According to r2SCAN+rVV10, NaCl-type chromium arsenide has a magnetization M of 1.5 μB per atom. As measured, CrAs (zincblende, F-43m) has a saturation moment per atom of 1.5 μB (film, 300 K, epitaxial on GaAs(001), field in plane, SQUID magnetometry).
At the r2SCAN+rVV10 level, barium lanthanum selenide (Ba₄LaSe₅) in #139 shows a Drude plasma frequency of 2.08 eV, an rms band velocity at the Fermi level of 4.84 ×10⁵ m/s, a ρλ of 57.3 ×10⁻¹⁶ Ω m², a minimum plasma frequency of 1.01 eV, a ħω_p (max) of 2.44 eV and a resistivity × MFP along the best axis of 42.4 ×10⁻¹⁶ Ω m².
According to r2SCAN+rVV10, HgCdSe2 in Cm has a stiffness coefficient c11 of 80.6 GPa, a stiffness coefficient c12 of 38.1 GPa, a stiffness coefficient c13 of 42.8 GPa, a stiffness coefficient c22 of 77.0 GPa, a stiffness coefficient c23 of 46.4 GPa and a stiffness coefficient c33 of 71.1 GPa.
At the HSE06 + SOC level, electrons in rubidium copper tantalum sulfide (Rb₂CuTaS₄) in #70 shows a 900 K Seebeck coefficient when doped to 1e+18 carriers per cubic centimeter of -759 μV/K, a 900 K Seebeck coefficient when doped to 1e+19 carriers per cubic centimeter of -560 μV/K, a 900 K Seebeck coefficient when doped to 1e+20 carriers per cubic centimeter of -362 μV/K and a 900 K Seebeck coefficient when doped to 1e+21 carriers per cubic centimeter of -161 μV/K.
According to r²SCAN, C₅H₈AgBrN₂ in #12 has an E_g (r2SCAN, no SOC) of 2.80 eV.
According to r2SCAN+rVV10, a film of orthorhombic NdRhO₃ (001) on cubic CdTe (110) has a work per unit area to separate the interface into two free surfaces of 0.806 J m⁻², a d_min (film–substrate) of 2.16 Å and a dipole potential step across the interface of -0.291 eV.
At the r²SCAN level, the (021) surface of LaPdIn2 in Cmcm (ending in La over In) shows an outward shift δz of outer La atoms with respect to mid-slab of -0.27 Å.
According to vdW-DF-cx, CeAl2 in Fd-3m has a B_0 of 76 GPa. In the lab, it shows a bulk modulus of 63 GPa (C15 Laves, powder, 298 K, methanol-ethanol medium, high-pressure XRD).
According to r2SCAN + SOC, electrons in cubic lithium zinc antimonide (remark: The undoped crystal's own electrons and holes change the coefficient by 10 μV/K or more up to 10¹⁸ per cm³ at 900 K, and the second set's often at heavier doping and lower temperature too. Those values hang on the gap, and on giving electrons and holes the same relaxation time. r2SCAN usually makes a gap too narrow. HSE06 gives these bands a gap of 1.17 eV) has a 600 K Seebeck coefficient when doped to 1e+18 carriers per cubic centimeter of -664 μV/K, a 600 K Seebeck coefficient when doped to 1e+19 carriers per cubic centimeter of -466 μV/K, a 600 K Seebeck coefficient when doped to 1e+20 carriers per cubic centimeter of -275 μV/K and a 600 K Seebeck coefficient when doped to 1e+21 carriers per cubic centimeter of -124 μV/K.
At the HSE12 level, Ti10CdIn in C2/m (-3% uniaxial strain along [100], other dimensions held) shows a calculated bandgap energy of 0.0 eV.
At the r2SCAN+rVV10 with HSE06 band edges level, the 2D heterostructure MoTeSe/PtTeSe shows a conduction band offset (MoTeSe relative to PtTeSe) of 0.289 eV.
At the HSE level, pyrite-type lead dioxide (remark: doubtful: it includes the strain energy of another functional's geometry) shows a formation enthalpy of -0.7 eV atom⁻¹. In experiments on PbO2 (tetragonal, P42/mnm), the formation enthalpy is -277.4 kJ/mol (298 K).